DFT results

Formula	Space group	Theory	Remark	Structural energy difference relative to the I4/mmm form [meV per atom]
PuGa	R-3m, No. 166	r2SCAN+SOC	not the ground state; doubtful: it includes the strain energy of another functional's geometry	323.8